Calculated properties

tetragonal AlCu3 [P4/mmm, No. 123] by DFT-r2SCAN => unit cell volume (Z = 1) 48.52 Å³, volume per atom 12.13 Å³